First-principles data

Cu2CrCl6 in P-1 was studied in r²SCAN+U+rVV10, where its volume of the conventional unit cell equals 184.7 Å³ and its number of atoms in the cell equals 9.
CdHgO2 in P4/mmm was studied in r²SCAN, where its volume of the conventional unit cell equals 54.82 Å³, its number of formula units Z equals 1 and its volume per atom equals 13.71 Å³.
HfPd2In in Fm-3m was studied in r²SCAN+D3(BJ)-ATM, where its volume of the conventional unit cell (16 atoms) equals 278.0 Å³.
Within PBEsol, SrHfO3 in P4/mbm is found to have a volume of the conventional unit cell (Z = 2) of 135.4 Å³.
Within r²SCAN, pyrite-type PtO2 is found to have a volume of the conventional unit cell of 120.0 Å³, a number of atoms in the cell of 12 and a volume per atom of 9.998 Å³.
Cs2O in P-3m1 was studied in rev-vdW-DF2, where its volume of the conventional unit cell (3 atoms) equals 100.8 Å³.
Within HSE06, WAl5 in R32 is found to have a volume of the conventional unit cell (hexagonal axes) of 273.5 Å³ and a number of formula units Z of 3.
PuC10O2N2H10Cl4 in P-1 was studied in r²SCAN+rVV10, where its volume of the conventional unit cell equals 361.3 Å³ and its number of formula units Z equals 1.
MgTa2O6 in Pbcn was studied in r²SCAN, where its volume of the conventional unit cell equals 414.7 Å³ and its number of formula units Z equals 4.
Within PET-MAD-S 1.6 (machine-learned potential), BaPbWO6 in P312 is found to have a volume of the conventional unit cell (9 atoms) of 148.4 Å³.
Within HSE06, Ti4MnCo in P2/m is found to have a volume of the conventional unit cell of 84.70 Å³, a number of atoms in the cell of 6 and a volume per atom of 14.12 Å³.
Within PBEsol, ZrPtSi in Pnma is found to have a volume of the conventional unit cell (Z = 4) of 192.7 Å³.